{"compound": "SrPdF4", "space_group": "I4/mcm, no. 140", "system": "Pd_Sr + Sr_Pd antisite pair, charge: 0", "method": "r2SCAN", "energy to exchange two nearby atoms [eV]": 2.44}
{"compound": "mitrofanovite Pt3Te4", "space_group": "R-3m", "system": "Pt and Te on each other's sites, charge: 0", "method": "r2SCAN+rVV10", "energy to exchange two nearby atoms [eV]": 2.60}
{"compound": "SrAg2Si2", "space_group": "I4/mmm, no. 139", "system": "Ag_Si + Si_Ag antisite pair, charge: 0", "method": "r2SCAN", "energy to exchange two nearby atoms [eV]": 0.74}
{"compound": "LaNi2In", "space_group": "Pmma, no. 51", "system": "In_Ni + Ni_In antisite pair, charge: 0", "method": "r2SCAN", "energy to exchange two nearby atoms [eV]": 1.21}
{"compound": "LiSmCu2P2", "space_group": "P-3m1, no. 164", "system": "Cu_Li + Li_Cu antisite pair, charge: 0", "method": "r2SCAN", "energy to exchange two nearby atoms [eV]": 0.87}
{"compound": "Zr5GaSn3", "space_group": "P63/mcm", "system": "Ga and Sn on each other's sites, charge: 0", "method": "r2SCAN", "energy to exchange two nearby atoms [eV]": 1.13}
{"compound": "NbRuB", "space_group": "Pmma", "system": "Nb and Ru on each other's sites, charge: 0", "method": "r2SCAN", "energy to exchange two nearby atoms [eV]": 1.49}
{"compound": "CuInO(PO4)", "space_group": "Pnma, no. 62", "system": "Cu_In + In_Cu antisite pair, charge: 0", "method": "r2SCAN", "energy to exchange two nearby atoms [eV]": 1.15}
{"compound": "SnPO3F (stannous monofluorophosphate)", "space_group": "P2_1/c, no. 14", "system": "F_O + O_F antisite pair, charge: 0", "method": "r2SCAN+rVV10", "energy to exchange two nearby atoms [eV]": 0.75}
{"compound": "2H-tungsten(IV) telluride", "system": "Te_W + W_Te antisite pair, charge: 0", "method": "r2SCAN+rVV10", "energy to exchange two nearby atoms [eV]": 6.13}
{"compound": "CuBe2GaTe4", "space_group": "I-42m", "system": "Be and Cu on each other's sites, charge: 0", "method": "r2SCAN+rVV10", "energy to exchange two nearby atoms [eV]": 0.18}
{"compound": "stannite copper cadmium tin sulphide", "space_group": "I-42m, no. 121", "system": "Cd_Cu + Cu_Cd antisite pair, charge: 0", "method": "r2SCAN", "energy to exchange two nearby atoms [eV]": 0.26}
{"compound": "Ni3P", "space_group": "I-4", "system": "Ni and P on each other's sites, charge: 0", "method": "r2SCAN", "energy to exchange two nearby atoms [eV]": 1.96}
{"compound": "ZrGe (zirconium monogermanide)", "space_group": "Pnma, no. 62", "system": "Ge_Zr + Zr_Ge antisite pair, charge: 0", "method": "r2SCAN", "energy to exchange two nearby atoms [eV]": 4.94}
{"compound": "La2Nd2H", "space_group": "P4/mmm, no. 123", "system": "La_Nd + Nd_La antisite pair, charge: 0", "method": "r2SCAN+rVV10", "energy to exchange two nearby atoms [eV]": -0.02}
{"compound": "GdTiO3", "space_group": "Pnma, no. 62", "system": "Gd_Ti + Ti_Gd antisite pair, charge: 0", "method": "r2SCAN+U", "energy to exchange two nearby atoms [eV]": 2.60}